We ran optB86b-vdW on SiPN in #62 and found that its unit cell volume (12 atoms) is 170.5 Å³.